Computed values

According to r2SCAN meta-GGA, GdHf₁₆(PN₄)(CN₂)₉N₁₄ (#143) has a calculated band gap of 2.43 eV.
According to HSE06+D3(BJ), vulcanite CuTe ((001) biaxial strain, ε = +4.5%) (remark: doubtful) has an energy relative to the unstrained cell of 26.97 meV/atom.
According to r2SCAN+U, cadmium ferrite (CdFe₂O₄) (at 600 kelvin) has a frequency below which heat is carried (50%) of 56 cm-1 and a frequency below which heat is carried (90%) of 204 cm-1.
According to r2SCAN meta-GGA, BaHfGe₂O₇ (#5) has an elastic constant (C11) of 246 GPa, an elastic constant (C12) of 64.8 GPa, an elastic constant (C13) of 89.3 GPa, an elastic constant (C22) of 136 GPa, an elastic constant (C23) of 106 GPa and an elastic constant (C33) of 186 GPa.
At the GGA-PBEsol level, Cu2CdGeSe3Te (Cm) shows a shear modulus (Hill average) of 23.14 GPa, a Young's modulus (Hill average) of 61.76 GPa, a Poisson's ratio (Hill average) of 0.335, a longitudinal speed of sound in a polycrystal of 3.978 km/s, a transverse speed of sound in a polycrystal of 1.984 km/s and an elastic Debye temperature of 230.1 K.
According to r2SCAN meta-GGA, the uranium osmium carbide U₂OsC₂ (#139) has a field gradient's asymmetry (C) of 0.00.
At the r2SCAN+rVV10 level, NH₄F·NH₃ (#29) (remark: without LO-TO splitting) shows a highest zone-center phonon frequency of 3508 cm⁻¹.
According to HSEsol, Mg₄HgCd₈Zn₃Te₁₆ (#82) has a net magnetic moment of 0.00 μB per atom.